First-principles data

Compound; Symmetry; Theory; Remark; Result
Bi₄SnTe₇; P3̄m1; HSE06 with spin–orbit coupling; -; thermopower S (undoped, T = 300 K) 74 uV/K
HfS2; P21/m; r²SCAN with spin–orbit coupling; -; "Seebeck coefficient along the most conductive principal axis at 900 K without doping -537 uV/K; 900 K undoped thermopower along the axis of second-highest σ 305 uV/K; thermoelectric power of the undoped crystal along its least conducting principal axis at 900 K 49 uV/K"
CaGa₂As₂; P6₃/mmc; HSE06 with spin–orbit coupling; -; "thermopower S (undoped, T = 600 K) 76 uV/K; thermopower S (undoped, T = 900 K) 28 uV/K"
In2GaAlTe4; C2; r²SCAN with spin–orbit coupling; The undoped crystal's own electrons and holes change the coefficient by 10 μV/K or more up to 10¹⁹ per cm³ at 600 K and up to 10²⁰ at 900 K, and the second set's often at heavier doping and lower temperature too. Those values, of which some even have their sign reversed, hang on the gap, and on giving electrons and holes the same relaxation time. r2SCAN usually makes a gap too narrow. HSE06 gives these bands a gap of 0.70 eV; "thermopower S (undoped, T = 300 K) -357 uV/K; thermopower S (undoped, T = 600 K) -236 uV/K; thermopower S (undoped, T = 900 K) -173 uV/K"